intermetallic PtRhNiAl₃ (P4mm, #99)
functional: r2SCAN+SOC
unit cell volume (Z = 1): 78.74 Å³

Ti2RuO5 (Pmn21)
functional: r2SCAN+U
unit cell volume: 860.0 Å³
number of formula units Z: 10

lithium zinc silicide Li₃Zn₃Si (P3̄m1, #164)
functional: r2SCAN+rVV10
volume of the conventional unit cell: 205.1 Å³
number of formula units Z: 2
volume per atom: 14.65 Å³

MoB₂O₆ (Cm, #8)
functional: r2SCAN
cell volume V (18 atoms): 264.6 Å³